First-principles data

* wolframite-type GaTaO4 in P2/c: r²SCAN electric field gradient Vzz at Ga 1.48 ×10²¹ V/m², ηQ(Ga) 0.63, magnitude of CQ(Ga) 6.12 MHz, position of the highest-frequency peak in the gallium NQR spectrum 3.26 MHz, electric field gradient Vzz at Ta 19.8 ×10²¹ V/m², ηQ(Ta) 0.33
* BaTi4N6 in Cmcm: r²SCAN shifted to the HSE06 gap a-axis refractive index at 589 nm 4.01, refractive index n along [010] at λ = 589 nm 3.72, refractive index at 589 nm for light polarized along c 4.22
* La11Ru12C18 in I-43m, No. 217: r²SCAN (remark: metallic, and in good metals electrons carry most of the heat) ratio of bulk to shear moduli (K/G) 2.34, longitudinal sound velocity 5.57 km s⁻¹, vt 2.91 km s⁻¹, Debye sound velocity vD 3.25 km s⁻¹, Debye temperature 383 K, amorphous limit of the lattice thermal conductivity 0.99 W/m·K
* Y2Ag2Te3Se in Cm, No. 8, conduction electrons: r²SCAN+SOC (remark: The undoped crystal's own electrons and holes change the coefficient by 10 μV/K or more up to 10¹⁸ per cm³ at 900 K, and the second set's often at heavier doping and lower temperature too. Those values hang on the gap, and on giving electrons and holes the same relaxation time. r2SCAN usually makes a gap too narrow. HSE06 gives these bands a gap of 1.23 eV) maximum power factor divided by relaxation time at room temperature 6.2 ×10¹⁰ W/(m K² s), maximum power factor divided by relaxation time at 600 K 21 ×10¹⁰ W/(m K² s), maximum power factor divided by relaxation time at 900 K 42 ×10¹⁰ W/(m K² s)
* magnetite (iron(II,III) oxide) in Fd-3m, No. 227: r²SCAN theoretical band gap Eg 0.00 eV
* Fr2KVF6 in R-3m: r²SCAN+U DOS effective mass md* of the conduction band 21 m_0, effective conduction band density of states (300 K) 2.4e+21 cm^-3, energy separation to the next conduction band of the same spin 2.11 eV, energy separation to the opposite-spin conduction band minimum 1.23 eV, hole DOS effective mass 30 m_0, hole effective density of states (Nv) at room temperature 4.1e+21 cm^-3
* FrLiI2 in P4/nmm, No. 129: r²SCAN+rVV10 occupation n_5p per I atom 5.7, occupied I 5p band center relative to the valence band maximum -1.18 eV
* In7Te10 in R32, Ge substituting for In (site 3 of 3), 1 in 14: r²SCAN theoretical highest occupied to lowest unoccupied eigenvalue gap 0.239 eV
* NbRuCu in I4mm, No. 107: MACE-MPA-0 (machine-learned potential) E_form -0.08 eV atom⁻¹
* Hf2Bi in C2/m, No. 12: r²SCAN worst-axis resistivity scaling figure of merit ρ0 × λ 38.9 ×10⁻¹⁶ Ω m²
* CaPbMo2O8 in I-4, No. 82: GW (G0W0@r²SCAN) theoretical band gap Eg 4.78 eV
* Ta4V3 in P6/mmm: r²SCAN modulus of rigidity 60.2 GPa, Young's modulus 164 GPa, ν 0.37, ρ_calc 12.9 g/cm³, bulk modulus of elasticity 204 GPa, universal elastic anisotropy index 0.31
* C5H7N3OS in P-1: r²SCAN+rVV10 average Bader charge of C 0.80 e, average Bader charge of H 0.16 e, average Bader charge of O -1.19 e, average Bader charge of N -1.36 e, average Bader charge of S 0.18 e
* Ni2AuSn4 in R-3m, No. 166: r²SCAN average volume per atom 19.7 Å³ per atom
* Na2Mg2SbP in P4mm, No. 99: r²SCAN theoretical band gap Eg 1.35 eV
* Ti4CuGa3 in P4/mmm, No. 123: r²SCAN N(EF) 0.46 per eV per atom
* Au3In2Si in Cmcm: r²SCAN L* 89, a* -1, yellowness (b*) 1, CIELAB chroma 1
* TaNb2VSe8 in R3m, No. 160: r²SCAN+rVV10 N_5d(EF) of Ta in states/(eV·Ta atom) 0.97, N_4d(EF) of Nb in states/(eV·Nb atom) 0.82, N_3d(EF) of V in states/(eV·V atom) 0.29, N_4p(EF) of Se in states/(eV·Se atom) 0.097
* Na3CrF4 in Pm-3m, No. 221: r²SCAN+U ρ_calc 3.20 g/cm³, energy relative to competing phases 282 meV per atom, total DOS at the Fermi energy 0.16 per eV per atom
* Ag4MnCl6F in F-43m, No. 216: r²SCAN+U+rVV10 net spin moment 0.33 μB/atom
* La6As3SeS2 in C2/m, No. 12: r²SCAN+rVV10 interband contribution to ε2 at 0.5 eV 3.2, interband contribution to ε2 at 0.75 eV 0.86, interband contribution to ε2 at 1 eV 0.39, interband contribution to ε2 at 1.25 eV 0.26, interband contribution to ε2 at 1.5 eV 0.26, interband contribution to ε2 at 2 eV 1.2
* CuAu-I InAlAs2: r²SCAN and r²SCAN+rVV10 ε_inf 9.79, lattice contribution to the static dielectric constant 2.42, refractive index n 3.13, birefringence 0.001, reflectivity below the band gap 0.266, electronic polarizability αe 18.0 Å³ per formula unit
* CsKTcI6 in P312, No. 149: r²SCAN+rVV10 shifted to the HSE06 gap theoretical optical absorption onset relative to Eg 0.05 eV, direct absorption onset at α = 10 μm⁻¹ 2.38 eV, α_direct at λ = 589 nm 0.00 per μm, photovoltaic efficiency limit of a 0.5 μm film from direct optical transitions 17.0 %
* La3Al5O12 in Ia-3d, No. 230: r²SCAN+U ΔSCF, scaled to measurement est. first 4f-to-5d transition energy of Ce(III) in absorption 2.35 eV
* LuInGa2N4 in P3m1, No. 156: GGA-PBEsol elastic modulus C13 96.91 GPa, elastic modulus C33 271.5 GPa, elastic modulus C44 37.11 GPa, Poisson's ratio νH in the Hill approximation 0.334, polycrystalline P-wave velocity 5.492 km s⁻¹, polycrystalline shear wave velocity 2.745 km s⁻¹
* Sc4SnC2Bi in P-6m2, No. 187: r²SCAN interband contribution to ε2 at 3 eV 10, interband contribution to ε2 at 5 eV 8.8
* LiCu2SbS4 in I-42m, No. 121: GGA-PBEsol Debye temperature from elastic constants 287.5 K
* SmRh3C in Pm-3m, No. 221: r²SCAN real part ε1 of the complex permittivity for 633 nm light 16, imaginary part of the relative permittivity at 633 nm 20
* MgEr/GaN (000-1): r²SCAN with HSE06 band edges (remark: this method failed its lab check; 4f levels left out) n-type barrier height 0.75 eV, p-type barrier height 2.40 eV
* Zn2BeO3 in Imm2, interstitial Be, in the growth that favours it most: r²SCAN with HSE06 band edges (remark: further charges may be stable) E_form at the VBM (q = +2) -2.66 eV, E_form at the VBM (q = 0) 4.21 eV
* Ca4BiNTe in Cmcm, No. 63: HSE06+SOC intrinsic carrier density at 600 K 3.1e+15 cm^-3, intrinsic carrier density at 900 K 1.1e+17 cm^-3
* Mn4BeGaB4 in Pmmm, No. 47: r²SCAN largest local moment 2.59 μ_B, volume magnetization μ0M 0.00 T, magnitude of the spin polarisation P at the Fermi energy 0.00 %, energy of the lowest non-ferromagnetic order relative to the ferromagnetic state -71.4 meV per magnetic atom